First-principles data

With DFT-r2SCAN, we obtain for SrAlSiN₃ in P2₁ a stiffness matrix element C46 of 16.9 GPa.
With r²SCAN+rVV10, we obtain for YRhBi2 in P4/nmm an unscreened Drude plasma energy of 5.24 eV, a minimum principal-axis bare plasma energy ħω_p,min of 3.52 eV, a lowest plasmon frequency of 14.45 eV, a −Re(ε)/Im(ε) at a wavelength of 633 nm of 0.47, a solar-weighted absorptance of an optically thick sample of 35 % and a light transmittance τv of a 10 nm layer of 34 %.
With DFT-r2SCAN, we obtain for BaCa(SO₄)₂ in P3̄m1 a ⟨V_Bader⟩(Ba) of 24.3 Å^3, a ⟨V_Bader⟩(Ca) of 12.3 Å^3, a ⟨V_Bader⟩(S) of 3.5 Å^3 and a ⟨V_Bader⟩(O) of 17.1 Å^3.
Calculations on Y₈SnBi₃Te₄ in R3̄m with r²SCAN+rVV10 yield a product of resistivity and electron mean free path along the least favourable axis of 23.5 ×10⁻¹⁶ Ω m².
Calculations on Sc2AlHg in Fm-3m (on the lattice of Sc2AlIn) with DFT (LDA) yield a lowest Γ-point phonon frequency excluding acoustic modes (imaginary reported as negative) of 110.4 cm⁻¹.
Calculations on C10H16AgF6N4P in C2/c with r²SCAN+rVV10 yield an electron density-of-states effective mass of 3.6 m0, an effective density of states in the conduction band at 300 K of 1.7e+20 cm⁻³, a ΔE to next CB of 1.35 eV, a valence-band hole effective mass of 1.2 m0, a hole density-of-states effective mass of 3.7 m0 and an effective valence band density of states (300 K) of 1.8e+20 cm⁻³.
Calculations on Mg₂Sc₂MoWO₈ in C2/m (under uniaxial strain of -0.75% in the [010] direction) with PET-OMat-S (machine-learned potential) (remark: not the ground state; doubtful: it relaxed to a cell whose proportions differ from the given one's by over 8%) yield a lowest Γ-point phonon frequency excluding acoustic modes (imaginary reported as negative) of 105.2 cm⁻¹.
With r²SCAN+U, from the elastic constants, we obtain for Tl₂VO₃ in P2₁/m a longitudinal elastic wave velocity of the polycrystalline aggregate of 2.74 km/s, a polycrystalline transverse sound velocity of 1.39 km/s and a Debye temperature θD calculated from elastic constants of 168 K.
With r²SCAN+rVV10, we obtain for KNaCuAsO₄ in I4̄ a volumetric mass density of 4.05 g/cc, an E_hull (compound itself excluded from the hull) of 58 meV per atom and a cohesive energy of 4.13 eV per atom.
Calculations on SbTlF₆ in R3̄ with HSEsol yield a computed minimum direct band gap of 5.719 eV.
With DFT-r2SCAN, we obtain for Ho₁₁In₆Ge₄ in I4/mmm a ⟨V_Bader⟩(Ho) of 18.6 Å^3, a ⟨V_Bader⟩(In) of 31.9 Å^3 and a ⟨V_Bader⟩(Ge) of 32.3 Å^3.
With r²SCAN+rVV10 shifted to the HSE06 gap, we obtain for LaPS4 in P21/m a refractive index at 589 nm at 36° to the c axis of 2.42, a real part of the refractive index for E ∥ b at 589 nm of 2.46 and a refractive index for 589 nm light polarised at an angle of 46° to the a-axis of 2.65.